Calculated properties

- NbHfSr₂O₆ (P4/mmm, No. 123): GGA-PBEsol unit cell volume 133.6 Å³, number of atoms in the cell 10
- ordered Hf₀.₅Ti₀.₅O₂ (I4̄m2, No. 119): GGA-PBE unit cell volume 155.2 Å³, number of atoms in the cell 12
- ZrNi5B2 (C2/m): r²SCAN unit cell volume (16 atoms) 168.6 Å³
- WBi₆O₁₂ (R3̄, No. 148): r2SCAN+rVV10 unit cell volume (hexagonal axes) 866.4 Å³, number of atoms in the cell 57, volume per atom 15.20 Å³
- olivine ZnTm₂S₄: revTPSS unit cell volume 647.4 Å³, number of formula units Z 4
- RuMo₂Ti (Immm, No. 71): AM05 unit cell volume 117.5 Å³, number of formula units Z 2, volume per atom 14.69 Å³
- Cu2HgSnSe2S2 (C2): r²SCAN unit cell volume 367.2 Å³, number of atoms in the cell 16, volume per atom 22.95 Å³
- Hg₃MgTe₄ (R3m, No. 160): PET-OMAD-S (machine-learned potential) unit cell volume (hexagonal axes) 823.1 Å³, number of formula units Z 3